We ran r2SCAN on CaLa7Bi7TeO32 (P1, no. 1) and found that its unit cell volume (48 atoms) is 702.2 Å³.